Simulation summary

formula & symmetry & system & method & result \\
\hline
AuCs₃C₄N₄ & R3c, #161 & - & PBEsol & lowest zone-center optical phonon frequency (negative if imaginary) 15.66 1/cm; average ε∞ 2.738; static refractive index n(0) averaged over directions 1.655; signed birefringence (nε − nω) 0.004 \\
ZrAuCu4 & F-43m & +1.6% biaxial strain in the (111) plane & PBEsol & lowest zone-center optical phonon frequency (negative if imaginary) 97.98 1/cm \\
niobium monosulfide & P-6m2, #187 & ε_biax = +2% in the (10-10) plane & r²SCAN & lowest zone-center optical phonon frequency (negative if imaginary) 330.5 1/cm \\
BiAlO₃ & C2/m, #12 & ε_biax = +2% in the (001) plane & SevenNet-0 (machine-learned potential) & lowest zone-center optical phonon frequency (negative if imaginary) 61.78 1/cm \\
Zn₂Pt₂Ba & I4/mmm, #139 & [100], [001] shear strain component = +1.12% & PBEsol & lowest zone-center optical phonon frequency (negative if imaginary) 60.39 1/cm \\
RuCrZrTa & P4mm, #99 & at the lattice parameters of TaNbCrRu & HSE06 & lowest zone-center optical phonon frequency (negative if imaginary) 133.9 1/cm \\
Al₂Se₅ & C2/m, #12 & -3% strain applied along the [010] axis & SevenNet-0+D3(BJ) (machine-learned potential) & lowest zone-center optical phonon frequency (negative if imaginary) -103.6 1/cm \\
Al₄BAs₅ & R3m, #160 & - & PET-OMat-S (machine-learned potential) & lowest zone-center optical phonon frequency (negative if imaginary) 51.36 1/cm \\
InAg₂MgBa & I-4m2, #119 & - & HISS & lowest zone-center optical phonon frequency (negative if imaginary) 70.99 1/cm \\
Ni2PtPd & P4/mmm & - & SOGGA & lowest zone-center optical phonon frequency (negative if imaginary) 136.6 1/cm \\
CsNa2BiBr6 & R3 & - & r2SCAN+D4 & lowest zone-center optical phonon frequency (negative if imaginary) 29.94 1/cm; average ε∞ 3.271; static refractive index n(0) averaged over directions 1.809; signed birefringence (nε − nω) -0.018 \\
Ca₂SiGeO₆ & Fm-3m, #225 & at the lattice parameters of Sr₂SiGeO₆ & PBEsol & lowest zone-center optical phonon frequency (negative if imaginary) -185.9 1/cm; average ε∞ 4.232; static refractive index n(0) averaged over directions 2.057; signed birefringence (nε − nω) 0.000 \\
MoTiZr & P3m1, #156 & - & PET-OMAD-S (machine-learned potential) & lowest zone-center optical phonon frequency (negative if imaginary) 145.8 1/cm \\
Pt₂SnSe₆ & P-3m1, #164 & under biaxial strain of +1.5% in the (0001) plane, other dimensions fixed & rVV10 & lowest zone-center optical phonon frequency (negative if imaginary) 21.72 1/cm \\
PdPtY₂P₂ & P-6m2, #187 & - & PET-OMat-S (machine-learned potential) & lowest zone-center optical phonon frequency (negative if imaginary) 61.21 1/cm \\
CaSbAsO₆ & P312, #149 & - & r²SCAN & lowest zone-center optical phonon frequency (negative if imaginary) 161.1 1/cm; Tr(κL)/3 at room temperature 12.09 W m-1 K-1; κL (⊥ c, 300 K) 15.13 W m-1 K-1; c-axis lattice thermal conductivity at room temperature 6.017 W m-1 K-1; isotopically pure lattice thermal conductivity κ_pure at room temperature, averaged over x, y and z 12.20 W m-1 K-1 \\